r²SCAN with spin–orbit coupling gives electrons in C10H26O6P2Sn [P-1] a maximum PF/τ at 300 K of 10 ×10¹⁰ W/(m K² s), a maximum PF/τ at 600 K of 11 ×10¹⁰ W/(m K² s) and a maximum PF/τ at 900 K of 11 ×10¹⁰ W/(m K² s).
HSE06 with spin–orbit coupling predicts that holes in Ba3MoO6 [P2_1/c] (remark: The holes are so heavy that they may hop rather than move in bands, which the calculation assumes) has a maximum PF/τ at 300 K of 13 ×10¹⁰ W/(m K² s) and a maximum PF/τ at 600 K of 14 ×10¹⁰ W/(m K² s).